Calculated properties

Task: estimate the HISS result for CaNiSi2 [P63/mmc, hexagonal].
Answer: calculated electronic band gap 0.00 eV

Q: What does r2SCAN with HSE06 band edges give for an O vacancy in Ba4AgAuO6 [Cmcm, orthorhombic] (Wyckoff site 8f, x = 0, y = 0.27, z = 0.61) (remark: further charges may be stable)?
A: The zero-phonon energy for electron capture at a centre of charge +1 is 1.98 eV, the dFC (electron capture, initial charge state +1) is 0.41 eV, the average phonon energy for electron capture in charge state +1 is 36 meV, the HR factor S, lower limit (e⁻ capture, charge state +1) is 11.2, the classical nonradiative multiphonon (NMP) barrier for electron capture in charge state +1 is 1.52 eV and the Eem (radiative e⁻ capture, initial charge +1) is 1.57 eV.

Task: estimate the HSE06+SOC result for holes in NaZn4As3 [R-3m].
Answer: Seebeck coefficient at 300 K and a carrier concentration of 1e+18 cm⁻³ 358 μV K⁻¹, Seebeck coefficient at 300 K and a carrier concentration of 1e+19 cm⁻³ 184 μV K⁻¹, Seebeck coefficient at 300 K and a carrier concentration of 1e+20 cm⁻³ 83 μV K⁻¹ and Seebeck coefficient at 300 K and a carrier concentration of 1e+21 cm⁻³ 22 μV K⁻¹

Q: What does r2SCAN give for YIr4B4 [P42/n, tetragonal]?
A: The principal component of the electric field gradient at the yttrium site is 6.03 ×10²¹ V/m², the EFG asymmetry parameter η at the Y site is 0.00, the principal component of the electric field gradient at the boron site is 1.40 ×10²¹ V/m², the EFG asymmetry parameter η at the B site is 0.65, the absolute value of eQV_zz/h at the boron nucleus is 1.38 MHz and the highest ν_NQR(B) is 0.735 MHz.

Q: What does r2SCAN give for SrSiTeO6 [P312, trigonal] (at 300 kelvin)?
A: The phonon thermal conductivity in the a direction inside one 100 nm grain is 8.5 W m-1 K-1, the lattice thermal conductivity along the b axis within a single 100 nm grain is 8.5 W m-1 K-1 and the grain-interior phonon thermal conductivity parallel to c at 100 nm grain size is 4.0 W m-1 K-1.

Task: estimate the r2SCAN result for Sr2Pt4AuGe3 [P-4m2].
Answer: Sr 4d contribution to N(EF) in states per eV per Sr atom 0.35, Pt 5d contribution to N(EF) in states per eV per Pt atom 0.34, Au 5d contribution to N(EF) in states per eV per Au atom 0.14, Ge 4s contribution to N(EF) in states per eV per Ge atom 0.057 and Ge 4p contribution to N(EF) in states per eV per Ge atom 0.51

Q: What does r2SCAN give for FeNi2 [C2/m, monoclinic]?
A: The principal component of the electric field gradient at the iron site is -2.76 ×10²¹ V/m² and the EFG asymmetry parameter η at the Fe site is 0.01.

Q: What does r2SCAN+rVV10 shifted to the HSE06 gap give for Rb2Tl2GeO4 [P21/m, monoclinic]?
A: The calculated absorption threshold measured from the band-gap energy is 0.29 eV, the direct-transition absorption onset at α = 10 × 10⁴ cm⁻¹ is 3.07 eV, the α_direct at λ = 589 nm is 0.00 per μm and the photovoltaic efficiency limit of a 0.5 μm film from direct optical transitions is 8.1 %.